Calculated properties

formula & space group & theory & result \\
\hline
Ni3 Pd1 Se8 Sr4 & C2/m & PBEsol & volume of the conventional unit cell 766.7 Å³; number of formula units Z 2; volume per atom 23.96 Å³ \\
In2SeBrCl3 & Fmm2 & PBEsol & volume of the conventional unit cell (Z = 4) 845.9 Å³ \\
Au1 F6 Ta1 & P4$_2$/mcm & PBEsol & volume of the conventional unit cell (16 atoms) 240.8 Å³ \\
Ca1 O3 Zn2 & Immm & HSE06 & volume of the conventional unit cell (12 atoms) 139.8 Å³ \\